Simulation summary

With r²SCAN+rVV10, we obtain for Rb2SiTe3 (C2/m) a unit-cell volume of 964.6 Å³ and a number of atoms in the cell of 24.
Calculations on Hf8Rh2AgAu (I4/mmm) with PBEsol yield a unit-cell volume (24 atoms) of 457.5 Å³ and a volume per atom of 19.06 Å³.
With HSEsol+SOC, we obtain for IrPtCu2Al2 (Fmm2) a unit-cell volume of 336.2 Å³, a number of formula units Z of 4 and a volume per atom of 14.01 Å³.
Calculations on kotoite-type cobalt orthoborate with r²SCAN+U yield a unit-cell volume of 209.9 Å³, a number of atoms in the cell of 22 and a volume per atom of 9.540 Å³.
Calculations on BiNbO4 (P2/c) with r²SCAN+rVV10 yield a unit-cell volume of 156.7 Å³ and a number of formula units Z of 2.
Calculations on Ba2CaSnSe4 (P2/m) with r2SCAN yield a unit-cell volume of 253.3 Å³ and a number of atoms in the cell of 8.
With PBEsol, we obtain for CsRbBr2 (P4/mmm) a unit-cell volume of 145.3 Å³ and a number of formula units Z of 1.
With r2SCAN, we obtain for BaPdO3 (C2/m) a unit-cell volume (20 atoms) of 299.1 Å³ and a volume per atom of 14.95 Å³.
With r2SCAN, we obtain for Sc3YN (Pm-3m) a unit-cell volume of 100.2 Å³, a number of atoms in the cell of 5 and a volume per atom of 20.05 Å³.
Calculations on PdIrGeSi (P4mm) with r2SCAN yield a unit-cell volume of 59.74 Å³ and a number of atoms in the cell of 4.
With r2SCAN, we obtain for Th3NpO8 (I-43m) a unit-cell volume of 1376 Å³, a number of formula units Z of 8 and a volume per atom of 14.33 Å³.
Calculations on BaB6 (Pm-3m) with r²SCAN+rVV10 yield a unit-cell volume (Z = 1) of 77.35 Å³.
With MS0, we obtain for Cd3Hg2ZnS6 (P3m1) a unit-cell volume (12 atoms) of 297.2 Å³.
With PET-OMat-S+D3(BJ) (machine-learned potential), we obtain for Cu2GaAlS4 (I-4) a unit-cell volume of 291.5 Å³ and a number of atoms in the cell of 16.
With LDA, we obtain for ferrite (iron) a unit-cell volume (2 atoms) of 20.79 Å³ and a volume per atom of 10.40 Å³.
With r²SCAN+SOC, we obtain for Au4ZrS4 (I-42m) a unit-cell volume (18 atoms) of 404.4 Å³.
Calculations on ordered Sc0.5Al0.5N (P3m1) with PET-OMat-S (machine-learned potential) yield a unit-cell volume of 100.7 Å³, a number of atoms in the cell of 8 and a volume per atom of 12.59 Å³.
Calculations on Sm2Se2S (Cmcm) with r²SCAN+rVV10 yield a unit-cell volume of 517.0 Å³, a number of atoms in the cell of 20 and a volume per atom of 25.85 Å³.
Calculations on copper(I) phosphide (Pm-3m) with PBEsol yield a unit-cell volume (Z = 1) of 80.47 Å³ and a volume per atom of 20.12 Å³.
With SCAN, we obtain for cubic strontium fluoride (Fm-3m) a unit-cell volume of 193.3 Å³ and a number of atoms in the cell of 12.
Calculations on NaAgTa2N4 (P1) with r2SCAN yield a unit-cell volume (Z = 3) of 364.0 Å³ and a volume per atom of 15.17 Å³.
With SevenNet-l3i5 (machine-learned potential), we obtain for Hf2N2S (Immm) a unit-cell volume of 167.5 Å³, a number of atoms in the cell of 10 and a volume per atom of 16.75 Å³.
Calculations on dimolybdenum nitride (P-3m1) with PET-MAD-S 1.6 (machine-learned potential) yield a unit-cell volume (3 atoms) of 36.08 Å³ and a volume per atom of 12.03 Å³.
Calculations on zinc blende indium antimonide (F-43m) with optB88-vdW yield a unit-cell volume (Z = 4) of 294.7 Å³.
With PET-MAD-S 1.6 (machine-learned potential), we obtain for Ga6PAs5 (R3) a unit-cell volume (hexagonal axes) of 805.6 Å³, a number of formula units Z of 3 and a volume per atom of 22.38 Å³.
Calculations on CdLuAsS (R3m) with PET-MAD-S 1.6 (machine-learned potential) yield a unit-cell volume (hexagonal axes, 12 atoms) of 338.5 Å³ and a volume per atom of 28.21 Å³.
With PET-OMat-S (machine-learned potential), we obtain for HfVO4 (Pmc2_1) a unit-cell volume (Z = 2) of 223.4 Å³ and a volume per atom of 18.61 Å³.
With PBEsol, we obtain for CaSeO4 (I41/a) a unit-cell volume of 296.1 Å³ and a number of formula units Z of 4.
With PET-OMAD-S (machine-learned potential), we obtain for CdRhPdZn (F-43m) a unit-cell volume (16 atoms) of 237.6 Å³.
Calculations on C16H18NO3P (P-1) with r²SCAN+rVV10 yield a unit-cell volume of 702.8 Å³ and a number of atoms in the cell of 78.
With r2SCAN, we obtain for TaW (Cmmm) a unit-cell volume of 67.13 Å³ and a number of atoms in the cell of 4.
Calculations on gupeiite (triiron silicide) with PET-OMat-S (machine-learned potential) yield a unit-cell volume of 173.7 Å³, a number of atoms in the cell of 16 and a volume per atom of 10.85 Å³.